We ran r²SCAN+rVV10 on the A15 Nb<sub>3</sub>Au(100)/tetragonal NbAs(001) interface and found that its shortest distance across is 2.57 Å.
When MgB2C2 (Cmce) is calculated with r²SCAN, the bulk modulus is 166 GPa.
We ran r²SCAN+rVV10 on ordered GaSb<sub>0.75</sub>As<sub>0.25</sub> (I-42m) and found that its bulk over shear modulus is 1.60, its longitudinal sound speed is 4.44 km/s, its transverse sound speed is 2.60 km/s, its mean sound speed is 2.88 km/s, its Debye temperature is 286 K and its minimum lattice thermal conductivity is 0.60 W/(m K).
When Ag<sub>2</sub>AuSn<sub>5</sub>P<sub>6</sub> (Cm) is calculated with r²SCAN, the formation energy is -0.04 eV per atom.
We ran r²SCAN on SrMgPt<sub>2</sub>Si<sub>2</sub> (P-3m1) and found that its bulk modulus is 100 GPa.
When Al<sub>i</sub> in defect chalcopyrite CdAl<sub>2</sub>Te<sub>4</sub> is calculated with r²SCAN+rVV10 with HSE06 band edges (remark: further charges may be stable), the transition level above valence band (+3/+2) is 1.41 eV, the transition level below conduction band (+3/+2) is 1.17 eV, the transition level above valence band (+2/+1) is 1.58 eV, the transition level below conduction band (+2/+1) is 1.00 eV, the transition level above valence band (+1/0) is 2.54 eV and the transition level below conduction band (+1/0) is 0.04 eV.
We ran HSE on Sc<sub>2</sub>GeP (Cmcm) and found that its net magnetic moment is 0.00 μB per atom.
We ran r²SCAN+rVV10 on BaSb2Se4 (P21/c) and found that its elastic constant (C46) is 0.2 GPa.
We ran r²SCAN on CmMnCo<sub>2</sub>Sn<sub>2</sub> (P-3m1) and found that its bulk modulus is 87 GPa.
When NaCuI<sub>2</sub>Br<sub>6</sub> (P-1) is calculated with r²SCAN+rVV10 shifted to the HSE06 gap, the theoretical onset above band gap is 0.09 eV, the onset of direct absorption at 10 per μm is 0.82 eV, the direct absorption at 589 nm is 16 per μm and the efficiency of an ideal solar cell 0.5 μm thick by direct absorption is 13.1 %.
When AgCrF5 (C2/m) is calculated with HSE, the sizes of the largest moments within atomic spheres (Cr) is 2.40 μB and the sizes of the largest moments within atomic spheres (Ag) is 0.64 μB.
We ran r²SCAN on LiPd<sub>7</sub> (Fm-3m) (remark: the magnetic order is undecided) and found that its net magnetic moment is 0.20 μB per atom.
We ran HSE on VIrNiSi3 (R3m) and found that its formation energy is -0.52 eV per atom.
When Fe<sub>Ni</sub> (next to 6 Al, 2 Cu and 6 Ni) in Ni<sub>6</sub>CuAl<sub>5</sub> (Immm) (Fe doping level: 16.7%) is calculated with TM, the density of states within about 0.4 eV of the Fermi level is 0.530 states/eV per atom and the spin polarisation near the Fermi level is 0.29 %.
When MgBi2O6 (P42/mnm) (+1% uniaxial strain along [001]) is calculated with AM05, the volume is 12.9 Å³ per atom.
When Ta<sub>3</sub>RhAl<sub>2</sub>C (Fd-3m) is calculated with r²SCAN, the field gradient Vzz (Ta) is -22.4 ×10²¹ V/m², the field gradient's asymmetry (Ta) is 0.27, the quadrupole coupling size (Ta) is 1715 MHz, the highest NQR line (Ta) is 365 MHz, the field gradient Vzz (Rh) is -3.68 ×10²¹ V/m² and the field gradient's asymmetry (Rh) is 0.00.